Pd4S (space group #114) / PBEsol / cell volume 144.2 Å³ / number of atoms in the cell 10